First-principles data

ICl (P2₁/c, #14) by DFT (LDA) => lowest ω_opt(Γ) (< 0 if imaginary) 26.51 cm⁻¹